Calculated properties

When LaRhPdSnAs [#129] is calculated with r2SCAN, the lightness in the CIE L*a*b* color space is 72, the CIELAB a* (+ red, − green) is 0.00, the b* is 6 and the chroma (C*ab) is 6. When LaBiSb [Cmcm] is calculated with r2SCAN+rVV10, the electron occupation of the 5d subshell per lanthanum atom is 2.2, the electron occupation of the 4f subshell per lanthanum atom is 0.2, the occupied La 4f band centre relative to EF is -1.42 eV, the electron occupation of the 6s subshell per bismuth atom is 1.7, the occupied Bi 6s band centre relative to EF is -11.07 eV and the electron occupation of the 6p subshell per bismuth atom is 3.3. When CsLi2(NH2)3 [Cmcm] is calculated with r2SCAN+rVV10, the energy above the convex hull is 0.0 meV atom⁻¹, the energy of cohesion is 3.26 eV atom⁻¹ and the D_calc is 2.55 g/cc. We ran r2SCAN+U on SnVF4 [#65] and found that its energy above the convex hull is 158 meV atom⁻¹, its D_calc is 4.36 g/cc and its SOC-corrected formation energy is -2.569 eV atom⁻¹. We ran r2SCAN+rVV10 on K2NaAlAs2 [#72] (at 300 K) and found that its median mean free path (MFP) of heat-conducting phonons is 19 nm, its median vg (heat carriers) is 2.2 km/s and its median phonon lifetime (heat-carrying modes) is 7.6 ps. When negative charge carriers (e⁻) in Ba3Tb2O5Cl2 [#139] is calculated with r2SCAN+SOC, the peak thermoelectric power factor per relaxation time at room temperature is 3.7 ×10¹⁰ W/(m K² s), the peak thermoelectric power factor per relaxation time at 600 K is 8.8 ×10¹⁰ W/(m K² s) and the peak thermoelectric power factor per relaxation time at 900 K is 15 ×10¹⁰ W/(m K² s). When SrAgW2O8 [#2] is calculated with r2SCAN (remark: has imaginary modes; without LO-TO splitting), the ω_max(Γ) is 921 cm-1. We ran HSE06 on beryllia [#136] and found that its calculated Eg is 9.14 eV. As measured, BeO (P63mc) has a band gap of 10.6 eV. When Sc6NiGe2 [#189] is calculated with r2SCAN, the first-neighbor distance r(Sc–Ni) is 2.65 angstrom and the first-neighbor distance r(Sc–Ge) is 2.84 angstrom. We ran r2SCAN on EuNiGe3 [I4mm] and found that its elastic stiffness constant C11 is 147 GPa, its elastic stiffness constant C12 is 63.2 GPa, its elastic stiffness constant C13 is 59.8 GPa, its elastic stiffness constant C33 is 153 GPa, its elastic stiffness constant C44 is 49.4 GPa and its elastic stiffness constant C66 is 51.4 GPa. When ScHfIr6 [#123] is calculated with r2SCAN (remark: metallic, and in good metals electrons carry most of the heat), the Pugh's ratio B/G is 1.92, the longitudinal sound velocity is 5.04 km/s, the transverse sound velocity is 2.79 km/s, the vm is 3.11 km/s, the θ_Debye is 374 K and the κL,min is 0.96 W m-1 K-1. We ran r2SCAN on CuIn2SeS3 [P1] and found that its B0 is 37 GPa. We ran r2SCAN on Rh2CuAl8 [C2/m] and found that its electron occupation of the 4d subshell per rhodium atom is 8.5, its occupied Rh 4d band centre relative to EF is -3.21 eV, its electron occupation of the 3d subshell per copper atom is 9.7, its occupied Cu 3d band centre relative to EF is -3.70 eV, its electron occupation of the 3p subshell per aluminum atom is 2.1 and its occupied Al 3p band centre relative to EF is -4.02 eV. When CaNi2Fe(PO4)3 [#74] is calculated with r2SCAN+U, the specific heat at constant volume at 298 K is 0.633 J/g·K. When Ba2NdNbO6 [C2/m] is calculated with r2SCAN shifted to the HSE06 gap, the long-wavelength index of refraction is 2.06, the high-frequency relative permittivity is 4.25, the refractive index at 589 nm is 2.11, the optical anisotropy Δn in the long-wavelength limit is 0.019, the birefringence (λ = 589 nm) is 0.020 and the V-number is 30. When NbCo4Al5 [P4/mmm] is calculated with HSE06, the atomic volume is 12.1 Å^3/atom. We ran r2SCAN+rVV10 on ordered LaSb0.8P0.2 [#139] and found that its elastic stiffness constant C11 is 103 GPa, its elastic stiffness constant C12 is 56.7 GPa, its elastic stiffness constant C13 is 17.7 GPa, its elastic stiffness constant C33 is 146 GPa, its elastic stiffness constant C44 is 23.2 GPa and its elastic stiffness constant C66 is 63.6 GPa. When the (210) surface of PuSi [Pnma] (ending in Si over Pu) is calculated with r2SCAN, the E_surf is 1.16 J/m^2. When AgPdTe [#216] is calculated with r2SCAN, the atomic volume is 21.5 Å^3/atom. We ran vdW-DF3-opt2 on Tl2Ge5S6 [#14] and found that its D_calc is 5.33 g/cc and its decomposition energy ΔEd (compound minus competing phases) is 44 meV atom⁻¹. When Ca2IrPt3Si4 [#115] is calculated with r2SCAN, the Ca-3d N(EF) per eV per Ca atom is 0.29, the Ir-5d N(EF) per eV per Ir atom is 0.29, the Pt-5d N(EF) per eV per Pt atom is 0.16 and the Si-3p N(EF) per eV per Si atom is 0.29. We ran r2SCAN+rVV10 on ordered La3GeSe1.5S0.5 [#12] and found that its electron occupation of the 5d subshell per lanthanum atom is 2.0, its electron occupation of the 4f subshell per lanthanum atom is 0.2, its occupied La 4f band centre relative to EF is -2.09 eV, its electron occupation of the 4s subshell per germanium atom is 1.3, its occupied Ge 4s band centre relative to EF is -7.62 eV and its electron occupation of the 4p subshell per germanium atom is 3.0. When O1-cobalt dioxide [#164] is calculated with r2SCAN+U+rVV10 and HSE06, the highest polar longitudinal optical phonon frequency is 732 cm-1. We ran r2SCAN on TiMn3Co4 [#229] (remark: doubtful) and found that its D_calc is 7.749 g/cc, its mean nearest-neighbour (NN) spacing is 2.499 angstrom, its a-axis length is 5.771 angstrom, its average distance from Ti to its 8 nearest neighbors is 2.499 angstrom and its average distance from Mn to its 8 nearest neighbors is 2.499 angstrom. We ran r2SCAN on FeCo3 [#139] and found that its elastic stiffness constant C11 is 234 GPa, its elastic stiffness constant C12 is 191 GPa, its elastic stiffness constant C13 is 187 GPa, its elastic stiffness constant C33 is 228 GPa, its elastic stiffness constant C44 is 133 GPa and its elastic stiffness constant C66 is 136 GPa. We ran r2SCAN+rVV10 on Be5PoTe4 [#119] (temperature: 300) and found that its lattice thermal conductivity along [001] at room temperature obtained by solving the BTE with r2SCAN force constants is 22.40 W m-1 K-1. When ordered Ba0.8Ca0.2ZrO3 [#65] is calculated with r2SCAN+SOC, the VB spin splitting is 0.00 meV, the valence-band spin-splitting coefficient α is 0.00 eV Å, the CB split-off energy is 0.080 eV, the conduction band spin-splitting energy is 0.00 meV and the spin-splitting parameter α of the conduction band is 0.00 eV Å. We ran r2SCAN on 2H-silver indium oxide [#194] and found that its shear modulus μ is 32.0 GPa, its E is 88.5 GPa, its Poisson's ratio is 0.38, its D_calc is 7.17 g/cc, its inverse volume compressibility is 122 GPa and its A^U is 6.0. When Ti6GaSn2 [#189] is calculated with r2SCAN, the density of states at the Fermi level with spin-orbit coupling is 0.70 per eV per atom. When CsKH2Cl4 [I422] is calculated with r2SCAN+SOC, the me* is 0.45 m_0. When ordered Cs1.5Na0.5US3 [#12] is calculated with r2SCAN+rVV10, the atomic volume is 29.5 Å^3/atom. When Zn3(OH)2F4 [#58] is calculated with r2SCAN, the abs(CQ) for H is 0.287 MHz, the highest nuclear quadrupole resonance frequency of hydrogen is 0.217 MHz, the zz component of the F electric-field-gradient tensor in its principal axis system is -5.96 ×10²¹ V/m² and the η of the EFG at F is 0.85.